First-principles data

We ran r2SCAN+U on RbKPuBr6 [Cc] and found that its net spin moment is 0.44 Bohr magnetons per atom.

When Cu3SeS2 [I-4m2] is calculated with DFT-r2SCAN, the net spin moment is 0.00 Bohr magnetons per atom.

When MgInF₅ [No. 15] is calculated with r2SCAN+rVV10, the net spin moment is 0.00 Bohr magnetons per atom.

We ran r2SCAN+rVV10 on C3H7FeN2O2S [P-1] and found that its net spin moment is 0.00 Bohr magnetons per atom.

When InZrTaN₄ [No. 91] is calculated with DFT-r2SCAN, the net spin moment is 0.00 Bohr magnetons per atom.

We ran r2SCAN+U on ilmenite CoMnO₃ and found that its net spin moment is 0.00 Bohr magnetons per atom. Experimentally, it has a saturation moment per atom of 0.144 μB (ilmenite, extrapolated to 0 K and infinite field).

We ran r2SCAN0 on LiMgGaF₆ [No. 102] and found that its net spin moment is 0.00 Bohr magnetons per atom.

We ran DFT-r2SCAN on Li₈YO₆ [No. 148] and found that its net spin moment is 0.07 Bohr magnetons per atom.